Simulation summary

| Crystal | Space group | Functional | Result |
|---|---|---|---|
| Rh$_{2}$BaGeAs | I4mm, no. 107 | r2SCAN meta-GGA | energy above hull 0.0 meV/atom; cohesive energy 4.83 eV/atom; states at Fermi level 0.44 per eV per atom; unenhanced Sommerfeld coefficient 5.15 mJ/(mol K²); density 7.53 g/cm³ |
| Ga$_{2}$Pd$_{4}$LaCa | P$\bar{6}$m2, no. 187 | r2SCAN meta-GGA | energy above hull 46 meV/atom; cohesive energy 4.32 eV/atom; states at Fermi level 0.47 per eV per atom; unenhanced Sommerfeld coefficient 8.88 mJ/(mol K²); density 7.74 g/cm³ |
| Pd$_{4}$Tm$_{3}$Ge$_{4}$ | Immm, no. 71 | r2SCAN meta-GGA | energy above hull 0.0 meV/atom; states at Fermi level 0.55 per eV per atom; unenhanced Sommerfeld coefficient 14.3 mJ/(mol K²); density 10.19 g/cm³ |
| La2Ir4Ge3As | P-4m2 | r2SCAN meta-GGA | energy above hull 0.0 meV/atom; cohesive energy 5.98 eV/atom; states at Fermi level 0.36 per eV per atom; unenhanced Sommerfeld coefficient 8.4 mJ/(mol K²); density 11.88 g/cm³; formation energy with spin-orbit coupling -0.876 eV/atom |
| Np$_{2}$InTl$_{3}$Se$_{6}$ | C2/m, no. 12 | r2SCAN+rVV10 | energy above hull 41 meV/atom; cohesive energy 4.07 eV/atom; states at Fermi level 0.04 per eV per atom; unenhanced Sommerfeld coefficient 1.1 mJ/(mol K²); density 7.94 g/cm³; formation energy with spin-orbit coupling -1.025 eV/atom |
| Rh$_{2}$LiSi$_{2}$ | P4/mbm, no. 127 | r2SCAN meta-GGA | energy above hull 2 meV/atom; cohesive energy 5.14 eV/atom; states at Fermi level 0.21 per eV per atom; unenhanced Sommerfeld coefficient 2.45 mJ/(mol K²); density 6.68 g/cm³ |
| IrCr$_{3}$N | Pm$\bar{3}$m, no. 221 | r2SCAN meta-GGA | energy above hull 94 meV/atom; cohesive energy 4.83 eV/atom; states at Fermi level 0.59 per eV per atom; unenhanced Sommerfeld coefficient 6.95 mJ/(mol K²); density 10.29 g/cm³; formation energy with spin-orbit coupling -0.350 eV/atom |
| NdSe$_{2}$ (neodymium diselenide) | P4/nmm, no. 129 | r2SCAN meta-GGA | energy above hull 30 meV/atom; states at Fermi level 0.15 per eV per atom; unenhanced Sommerfeld coefficient 1.02 mJ/(mol K²); density 6.76 g/cm³ |
| Ga$_{2}$GeBi | I$\bar{4}$2d, no. 122 | r2SCAN+rVV10 | energy above hull 72 meV/atom; cohesive energy 3.10 eV/atom; states at Fermi level 0.52 per eV per atom; unenhanced Sommerfeld coefficient 4.88 mJ/(mol K²); density 6.53 g/cm³; formation energy with spin-orbit coupling 0.073 eV/atom |
| Zn$_{4}$AuAg$_{3}$ | I4/mmm, no. 139 | r2SCAN meta-GGA | energy above hull 19 meV/atom; cohesive energy 2.33 eV/atom; states at Fermi level 0.22 per eV per atom; unenhanced Sommerfeld coefficient 4.16 mJ/(mol K²); density 10.44 g/cm³; formation energy with spin-orbit coupling -0.090 eV/atom |
| Ti$_{2}$Y$_{2}$Ge$_{2}$C | I4/mmm, no. 139 | r2SCAN meta-GGA | energy above hull 5 meV/atom; cohesive energy 5.67 eV/atom; states at Fermi level 0.36 per eV per atom; unenhanced Sommerfeld coefficient 6.02 mJ/(mol K²); density 5.47 g/cm³ |
| ZnNiCoSc | F$\bar{4}$3m, no. 216 | r2SCAN meta-GGA | energy above hull 82 meV/atom; cohesive energy 4.00 eV/atom; states at Fermi level 0.32 per eV per atom; unenhanced Sommerfeld coefficient 3.08 mJ/(mol K²); density 7.06 g/cm³ |
| CoNbHfSi$_{2}$ | C2/m, no. 12 | r2SCAN meta-GGA | energy above hull 27 meV/atom; cohesive energy 6.13 eV/atom; states at Fermi level 0.47 per eV per atom; unenhanced Sommerfeld coefficient 5.55 mJ/(mol K²); density 8.68 g/cm³; formation energy with spin-orbit coupling -0.758 eV/atom |
| HfCuSr$_{2}$S$_{5}$ | Cmc2$_{1}$, no. 36 | r2SCAN meta-GGA | energy above hull 47 meV/atom; cohesive energy 4.91 eV/atom; states at Fermi level 0.33 per eV per atom; unenhanced Sommerfeld coefficient 7.02 mJ/(mol K²); density 4.79 g/cm³; formation energy with spin-orbit coupling -1.729 eV/atom |
| SnIr$_{8}$La$_{3}$ | R3m, no. 160 | r2SCAN meta-GGA | energy above hull 83 meV/atom; cohesive energy 6.55 eV/atom; states at Fermi level 0.97 per eV per atom; unenhanced Sommerfeld coefficient 27.5 mJ/(mol K²); density 15.3 g/cm³; formation energy with spin-orbit coupling -0.549 eV/atom |
| RhNiAg$_{2}$F$_{8}$ | P2/m, no. 10 | r2SCAN+U | energy above hull 40 meV/atom; states at Fermi level 0.19 per eV per atom; unenhanced Sommerfeld coefficient 5.3 mJ/(mol K²); density 5.29 g/cm³ |